Simulation summary

[r2SCAN] CdAl4P4Se (R3m, rhombohedral), 600 K: median free path ℓ of the phonons that carry heat = 19 nm, median speed of heat-carrying phonons = 3.1 km s⁻¹, κ-weighted median phonon relaxation time = 6.0 ps
[r2SCAN+rVV10] ZnGa2O4(100)/NdN(100) interface: work of separation W_sep = 1.62 J m⁻², minimum distance across the interface d_min = 1.90 Å
[r2SCAN+rVV10] NaNbTe2 (P6_3/mmc, hexagonal): average Na Bader charge = 0.84 e, average Nb Bader charge = 1.13 e, average Te Bader charge = -0.98 e
[r2SCAN] Mn4NiIrAl2 (P-4m2, tetragonal): ΔHf = -0.43 eV per atom
[r2SCAN] HfB (Cmcm): L* value = 73, CIE 1976 a* coordinate = 0.00, b* coordinate in CIELAB colour space = 13, CIELAB chroma C* = 13
[r2SCAN] Y2Mo2Si2C (C2/m, monoclinic): shear modulus of elasticity = 77.6 GPa, Young modulus = 198 GPa, Poisson's ratio σ = 0.27, crystal density = 5.91 g/cc, bulk modulus (K) = 144 GPa, universal anisotropic index = 0.66
[r2SCAN] V5Fe (Cmmm, orthorhombic): ρλ product along the least favorable axis = 13.5 ×10⁻¹⁶ Ω m², degree of spin polarization of the current = 16 %
[r2SCAN+rVV10] amorphous Al80Si20 oxide (remark: a learned potential made the glass): κ_min (Cahill-Pohl, 300 K) = 1.4 W/m·K, high-temperature amorphous limit of thermal conductivity (Cahill–Pohl) = 1.7 W/m·K, vL = 7.44 km s⁻¹, vT = 4.11 km s⁻¹
[r2SCAN+D3(BJ)] As2Sb2S3 (R-3m, rhombohedral) (remark: doubtful: it relaxed to a cell whose proportions differ from the given one's by over 8%): wavenumber of the lowest-lying optical phonon at the Brillouin zone centre (negative if imaginary) = -99.85 cm-1
[r2SCAN] Cu11Zn4GeSe16 (R3m, rhombohedral), wavelength: 555, thickness: 200: smallest principal value of ħω_p = 1.39 eV, ratio of the second-largest to the largest principal plasma energy = 1, width of the transparency window above the lowest plasmon = 0.00 eV, reflectivity at 555 nm = 7 %, quasi-static Q_LSPR (−ε1/ε2) at 555 nm = 0.00, CIE L* = 40
[r2SCAN] LaYRh2 (P4/mmm, tetragonal): number of 5d electrons per lanthanum atom in filled states = 2.1, occupied La 5d band centre relative to EF = -2.39 eV, number of 4f electrons per lanthanum atom in filled states = 0.2, occupied La 4f band centre relative to EF = -1.83 eV, number of 4d electrons per yttrium atom in filled states = 1.9, occupied Y 4d band centre relative to EF = -2.42 eV
[r2SCAN+rVV10] CsYZn2Cl8 (R-3): energy above the convex hull = 26 meV/atom, cohesive energy = 3.60 eV per atom, crystal density = 3.27 g/cc
[r2SCAN with HSE06 band edges] pyrochlore Lu2Sn2O7, lutetium self-interstitial, in the growth environment that most promotes this defect (remark: further charges may be stable): formation energy with the Fermi level at midgap = 3.70 eV
[HSE06 + SOC] MgHg2S3 (Imm2, orthorhombic): undoped thermopower S at 900 K with relaxation time inversely proportional to the DOS = -844 μV/K
[r2SCAN+rVV10] PSe (C2/m): Vzz(P) = -10.2 ×10²¹ V/m², asymmetry parameter of the electric field gradient at P = 0.36, Vzz(Se) = -47.6 ×10²¹ V/m², asymmetry parameter of the electric field gradient at Se = 0.33
[HSE06] GdCuGe(11-20) slab (P6_3/mmc, hexagonal), 8.4 Å thick film: calculated band gap = 0.00 eV
[r2SCAN] TaFeNiAl (F-43m): L* value = 75, CIE 1976 a* coordinate = 6, b* coordinate in CIELAB colour space = -1, CIELAB chroma C* = 6
[HSE06+D3] C4H10NO5Re (Pca2_1, orthorhombic), P = 1.5 GPa: calculated smallest direct gap = 5.206 eV
[r2SCAN+D3(BJ)] PdPtSn2S8 (P-1, triclinic), under biaxial strain of +1.2% in the (100) plane: lattice parameter a = 5.892 Å, unit cell dimension b = 7.259 Å, cell length c = 7.260 Å, crystal density = 5.248 g/cc, mean nearest-neighbour distance = 2.429 Å, shortest S–neighbor distance in the first coordination shell = 2.394 Å
[r2SCAN] Cd5SSe3Te (R3m), -1.2% uniaxial strain along [11-20]: calculated band gap = 0.34 eV
[r2SCAN+rVV10] P42/mnm MgF2(100) on R3c BiAlO3(11-20): minimum distance across the interface d_min = 1.85 Å
[r2SCAN] VWSn2 (I4mm, tetragonal): volume = 19.8 Å³/atom
[r2SCAN + SOC] Hf2CrAl3 (P6_3/mmc, hexagonal): orbital moment per Cr atom (M ∥ c) = -0.066 μ_B, orbital contribution to the Cr magnetic moment with spins oriented along the a axis = -0.031 μ_B
[r2SCAN] Ca4BiNSe (Cmcm, orthorhombic): r2SCAN-calculated gap in the absence of spin-orbit effects = 1.12 eV
[r2SCAN] YMg2Ni9 (R-3m, rhombohedral): dNN(Ni–Ni) = 2.38 Å, nearest-neighbour Mg–Ni distance = 2.78 Å, nearest-neighbour Y–Ni distance = 2.78 Å
[r2SCAN] Y3Al4Ge2 (P-62m, hexagonal) (remark: metallic, and in good metals electrons carry most of the heat): electronic thermal conductivity from the Wiedemann–Franz law at 300 K = 7.8 W/m·K, Pugh's ratio B/G = 1.69, longitudinal sound velocity = 5.63 km s⁻¹, transverse sound velocity = 3.24 km s⁻¹, average acoustic velocity = 3.60 km s⁻¹, θ_Debye = 393 K, κ_min = 0.91 W/m·K
[r2SCAN+rVV10 with HSE06 band edges] film of GaAs(110) on OsAs2(010): VBO (GaAs − OsAs2) = 0.641 eV, CBO (GaAs − OsAs2) = 0.693 eV
[r2SCAN] Y2NiP (Amm2, orthorhombic): number of 4d electrons per yttrium atom in filled states = 2.1, occupied Y 4d band centre relative to EF = -2.44 eV, number of 3d electrons per nickel atom in filled states = 8.9, occupied Ni 3d band centre relative to EF = -1.97 eV, number of 3p electrons per phosphorus atom in filled states = 4.0, occupied P 3p band centre relative to EF = -3.81 eV
[PBEsol] Ni7Pb (P-6m2, hexagonal): DOS near EF (about ±0.2 eV) = 1.613 states/eV per atom, spin polarisation near the Fermi level = -62.10 %, max. atomic spin moment ms = 0.579 μ_B, magnetocrystalline anisotropy energy (positive for an easy axis) = 0.019 meV/atom, MAE density (easy axis if positive) = 0.255 MJ/m³, orbital part of the moment on the most strongly magnetic element = 0.035 μ_B
[r2SCAN] Er3CoSi3(20-1) slab (C2/m, monoclinic), top layer Er, then Er2Si: surface energy γ = 1.15 J m⁻²
[M06-SX] Sr3NiN2O (P4/mmm, tetragonal): max. atomic spin moment ms = 1.283 μ_B
[PET-OMat-S (machine-learned potential)] Ni2Cd3 (P-3m1, trigonal) (remark: without LO-TO splitting): highest optical phonon frequency at Γ = 203 cm-1